Calculated properties

formula, symmetry, method, V/N [Å³/atom]
trigonal Sn5Si2C, "P3m1, no. 156", PET-OMAD-S (machine-learned potential), 26
orthorhombic TlAgS, "Pnma, no. 62", r2SCAN meta-GGA, 24